DFT results

| Compound | Space group | Functional | Heat capacity at 50 K and constant volume [J/(mol K)] | Heat capacity at 100 K and constant volume [J/(mol K)] | Heat capacity at 200 K and constant volume [J/(mol K)] | Heat capacity at 298 K and constant volume [J/(mol K)] | Heat capacity at 600 K and constant volume [J/(mol K)] | Heat capacity at 1000 K and constant volume [J/(mol K)] |
|---|---|---|---|---|---|---|---|---|
| Ba2GdMoO6 | C2/m, No. 12 | r2SCAN+U | 56 | 118 | 182 | 210 | 237 | 245 |